DFT results

When GaB2N2P in I-4m2 is calculated with DFT-PBEsol, the ρ<sub>calc</sub> is 4.359 g/cm3, the average nearest-neighbor distance is 1.772 Å, the a-axis length is 2.975 Å, the unit cell dimension c is 12.94 Å and the average nearest-neighbor distance at the 4-coordinate Ga site is 1.921 Å.